Calculations on SrY4O6 (Cmcm) with r2SCAN yield a cell volume V of 638.0 Å³ and a number of atoms in the cell of 44.
Calculations on distrontium rhodate (I4/mmm) with SevenNet-l3i5 (machine-learned potential) yield a cell volume V of 198.5 Å³ and a number of atoms in the cell of 14.
With r2SCAN, we obtain for Fe7RhN (P42/mmc) a cell volume (Z = 2) of 209.3 Å³.
Calculations on TaVS5 (P-1) with PBEsol yield a unit cell volume (Z = 2) of 255.9 Å³.
With r²SCAN+rVV10, we obtain for AgTiNbO5 (P-1) a conventional cell volume of 198.9 Å³ and a number of formula units Z of 2.
With r2SCAN, we obtain for NaCo4O8 (I4/m) a unit-cell volume (26 atoms) of 248.3 Å³.
With HSE06, we obtain for cubic aluminium arsenide a conventional cell volume of 183.7 Å³ and a number of atoms in the cell of 8.
With HSE06, we obtain for caesium nitrite (Imm2) a conventional cell volume (Z = 2) of 208.7 Å³.
Calculations on VAlB (Cmcm) with CHGNet 0.3.0 (machine-learned potential) yield a cell volume (12 atoms) of 133.3 Å³ and a volume per atom of 11.11 Å³.
Calculations on GeSc2Te4 (I-4m2) with PBE yield a volume of the conventional unit cell (14 atoms) of 408.6 Å³.
Calculations on CsMgAgTe2 (I-4m2) with PET-OMat-S (machine-learned potential) yield a conventional cell volume (Z = 2) of 347.4 Å³ and a volume per atom of 34.74 Å³.
Calculations on CoNi3Al4 (Im-3m) with PBEsol yield a conventional cell volume (16 atoms) of 186.2 Å³.
Calculations on lanthanum gallium oxide (Imma) with MACE-MPA-0 (machine-learned potential) yield a volume of the conventional unit cell of 242.9 Å³ and a number of atoms in the cell of 20.
With r2SCAN, we obtain for scandium monosilicide (Pnma) a unit cell volume of 144.5 Å³ and a number of atoms in the cell of 8.
With r²SCAN+rVV10, we obtain for Cs2SrCdBiAs (Pbam) a unit cell volume of 854.9 Å³, a number of atoms in the cell of 24 and a volume per atom of 35.62 Å³.
With SCAN, we obtain for InAl5N6 (P3m1) a volume of the conventional unit cell of 133.9 Å³, a number of atoms in the cell of 12 and a volume per atom of 11.16 Å³.
Calculations on NaInBiH (P63mc) with PET-MAD-S 1.6 (machine-learned potential) yield a unit cell volume (8 atoms) of 206.6 Å³.
Calculations on Cu3Sn2Sb (P63/mmc) with r²SCAN+rVV10 yield a volume of the conventional unit cell (12 atoms) of 223.0 Å³.
Calculations on Ba10CuB5N12 (P42/m) with r2SCAN yield a unit cell volume (56 atoms) of 1110 Å³ and a volume per atom of 19.82 Å³.
With r2SCAN, we obtain for BeSiP2 (Pmc21) a unit cell volume (Z = 2) of 133.4 Å³.
With rVV10, we obtain for AgZn2Al (I-4m2) a volume of the conventional unit cell (Z = 2) of 131.2 Å³ and a volume per atom of 16.39 Å³.
With r²SCAN+U+rVV10, we obtain for NiZrBr6 (P-31m) a unit-cell volume (Z = 1) of 235.0 Å³.
Calculations on SrPb2USe6 (R3) with r²SCAN+rVV10 yield a conventional cell volume (hexagonal axes, Z = 3) of 940.5 Å³ and a volume per atom of 31.35 Å³.
Calculations on Y2SiGeO7 (P21/m) with r2SCAN yield a volume of the conventional unit cell (22 atoms) of 291.0 Å³ and a volume per atom of 13.23 Å³.
Calculations on Ir2Pt3Cu2 (R3m) with PET-OMat-S (machine-learned potential) yield a unit cell volume (hexagonal axes) of 301.6 Å³, a number of atoms in the cell of 21 and a volume per atom of 14.36 Å³.
Calculations on CSi2 (P3m1) with MACE-MPA-0 (machine-learned potential) yield a unit-cell volume (6 atoms) of 75.87 Å³.
Calculations on Mo4Pd5Pt3 (C2) with EAM (force field) yield a unit-cell volume (24 atoms) of 373.2 Å³ and a volume per atom of 15.55 Å³.
With MACE-MPA-0 (machine-learned potential), we obtain for BaSrLaRuO6 (R3) (remark: not the ground state) a volume of the unit cell (hexagonal axes) of 470.2 Å³, a number of formula units Z of 3 and a volume per atom of 15.67 Å³.
With SevenNet-0 (machine-learned potential), we obtain for CaFeNiSi2 (I-4m2) a cell volume V of 153.5 Å³ and a number of atoms in the cell of 10.
Calculations on V3Au (Pm-3m) with LDA yield a cell volume V of 54.55 Å³ and a number of atoms in the cell of 4.
With rev-vdW-DF2, we obtain for rock-salt strontium monotelluride a unit-cell volume of 294.9 Å³, a number of formula units Z of 4 and a volume per atom of 36.86 Å³.
With PBEsol, we obtain for Ca3Zn3S5Se (P3m1) a volume of the conventional unit cell of 297.7 Å³ and a number of formula units Z of 1.